Computed values

Within hybrid DFT (HSE06), Ca$_{2}$LaO$_{6}$Ru (space group P$\bar{1}$, triclinic) (on the lattice of Ba2LaRuO6) (remark: doubtful: the cells may differ in a second way, such as a distortion that only some of them made, so their differences needn't come from the stated change; without LO-TO splitting) is found to have a highest zone-center phonon of 645 cm⁻¹.

O$_{6}$Sr$_{2}$TiZr (space group I4/m, tetragonal) was studied in DFT (r2SCAN) (remark: has imaginary modes; without LO-TO splitting), where its highest zone-center phonon equals 819 cm⁻¹.

Within r²SCAN+rVV10, As$_{2}$Au$_{3}$K$_{3}$ (space group R$\bar{3}$m, rhombohedral) (remark: without LO-TO splitting) is found to have a highest zone-center phonon of 227 cm⁻¹.

Within SevenNet-0 (machine-learned potential), Al$_{5}$As$_{2}$Sb$_{3}$ (space group Cm, monoclinic) (remark: without LO-TO splitting) is found to have a highest zone-center phonon of 310 cm⁻¹.

O$_{8}$Pb$_{2}$SiSn (space group Immm, orthorhombic) was studied in SevenNet-l3i5 (machine-learned potential) (remark: without LO-TO splitting), where its highest zone-center phonon equals 698 cm⁻¹.

Within PET-OMat-S+D3(BJ) (machine-learned potential), C$_{50}$H$_{60}$N$_{4}$S$_{2}$ (space group P$\bar{1}$, triclinic) (at 2 GPa) (remark: without LO-TO splitting) is found to have a highest zone-center phonon of 3163 cm⁻¹.

HZO (HfZrO$_{4}$) (space group P$\bar{4}$2$_{1}$m, tetragonal) was studied in DFT (r2SCAN) (remark: without LO-TO splitting), where its highest zone-center phonon equals 790 cm⁻¹.

Within hybrid DFT (HSE06), molybdenum triboride (MoB$_{3}$) (space group R$\bar{3}$m, rhombohedral) (+2.4% biaxial strain in the (0001) plane) (remark: without LO-TO splitting) is found to have a highest zone-center phonon of 890 cm⁻¹.